DFT results

According to r2SCAN+rVV10, orthorhombic PtGe₂(101) on top of cubic TaN(100) has a W_sep of 2.32 J/m^2, a shortest distance across the interface of 2.47 Å and a contact potential of 1.37 eV.
According to r2SCAN+rVV10 with HSE06 band edges, the columbite MgNb₂O₆(100)/rhombohedral MgTiO₃(01-12) interface has a valence band offset Ev(film) − Ev(substrate) of -0.06 eV and a conduction band offset Ec(film) − Ec(substrate) of -0.14 eV.
According to DFT (r2SCAN), Fe6CoAl (P4/mmm) has an unscreened Drude plasma energy of 5.51 eV, a smallest principal Drude plasma energy ħω_p of 5.38 eV, a lowest volume plasmon energy Ep of 16.74 eV, a localised surface plasmon Q factor (−ε1/ε2) for 633 nm light of 0.17, a fraction of incident sunlight absorbed by an opaque specimen of 37 % and a VLT (10 nm film) of 24 %.
At the DFT (r2SCAN) level, SrCaSn(PO₄)₂ (P2₁/m) shows a hole effective mass along b of 4.2 mₑ.
At the DFT (PBEsol) level, HgIn (Pm-3m) (wavelength: 633, thickness: 10) shows a CIELAB yellow-blue coordinate b* of -1, a chroma in the L*a*b* color space of 1, a planar-surface αs of 15 %, a daylight transmittance at a film thickness of 10 nm of 16 %, a photon-energy span of the hyperbolic band of 0.00 eV and a reflectivity difference ΔR between polarisations at λ = 633 nm of 0 points.
According to DFT (r2SCAN), Sr2PdAuGa4 (Amm2) has an ε″ (interband, 3 eV) of 11 and an ε″ (interband, 5 eV) of 4.4.
According to r2SCAN+U, Fe3TiSn2(PO4)6 (R3) (remark: may be too low, without LO-TO splitting) has a phonon cutoff frequency of 1235 cm⁻¹.
At the r2SCAN+rVV10 level, Ca₂LaIr (Cmcm) shows a Vzz at the Ca nucleus of 0.79 ×10²¹ V/m², an asymmetry parameter of the electric field gradient at Ca of 0.54, a magnitude of CQ(Ca) of 0.784 MHz and a highest Ca NQR frequency of 0.163 MHz.
At the DFT (r2SCAN) level, In₂Al₃As₄Bi (R3m) shows a volume of 26.8 Å³ per atom.
According to hybrid DFT (HSE06), Ag2CdGeS2Se2 (Fmm2) has a volume of 24.9 Å³ per atom.
At the PET-OMAD-S+D3(BJ) (machine-learned potential) level, BiInS₃ (Cmc2₁) (remark: without LO-TO splitting) shows an ω_max(Γ) of 337 cm⁻¹.
According to DFT (r2SCAN), Tl₂Hg₂RhO₆ (C2/m) has a Fermi-level density of states g(EF) in the presence of SOC of 0.20 per eV per atom.
At the r2SCAN+rVV10 level, a-TiO₂-HfO₂-Ta₂O₅-Nb₂O₅ (molar ratio 38.5:37.3:16.1:8.1) (remark: a learned potential made the glass) shows a density of 6.644 g/cm3, a Young's modulus of 107.871 GPa, a mean cationic coordination number ⟨CN⟩ of 5.844, an avg. bond length of 2.003 Å and a ΔE_form of -3.273 eV per atom.
According to DFT (r2SCAN), CuCo₄GaS₈ (F-43m) (temperature: 600 K) has a frequency at 50% cumulative lattice thermal conductivity of 67 cm⁻¹ and a frequency at 90% cumulative lattice thermal conductivity of 163 cm⁻¹.
According to hybrid DFT (HSE06), Zn₃Fe₂GeS₈ (Aem2) has a calculated smallest direct band-gap energy Eg,dir of 1.90 eV.
At the r2SCAN+U level, TlNpO(PO4) (C2/c) shows a site-resolved magnetic moment (Np) of 2.52 μ_B.